Calculated properties

## rhombohedral Ba₃Ni₂SeO₉ (space group R3m, #160)
r2SCAN+U results
unit-cell volume (hexagonal axes): 596.7 Å³
number of formula units Z: 3

## hexagonal ordered Rb₂.₅Na₀.₅As (space group P6₃/mmc, #194)
r2SCAN+rVV10 results
conventional cell volume: 660.6 Å³
number of atoms in the cell: 16

## Nb2Ru5Al (space group Pmmm)
DFT (r2SCAN) results
cell volume (8 atoms): 117.4 Å³

## orthorhombic CaAuScS₃ (space group Cmcm, #63)
DFT (r2SCAN) results
unit cell volume: 534.5 Å³
number of atoms in the cell: 24

## CaEu2H6 (space group P-62m)
hybrid DFT (HSE06) results
unit-cell volume: 117.4 Å³
number of atoms in the cell: 9
volume per atom: 13.04 Å³

## orthorhombic Y₂Mn₃P₄ (space group Pnma, #62)
r2SCAN+rVV10 results
unit-cell volume: 718.6 Å³
number of formula units Z: 4

## monoclinic Mg₁₂CdZn₂₃O₃₆ (space group Cm, #8)
r2SCANh results
unit-cell volume: 1704 Å³
number of formula units Z: 2

## orthorhombic Sr₃SiS (space group Imma, #74)
DFT (r2SCAN) results
cell volume V (20 atoms): 685.7 Å³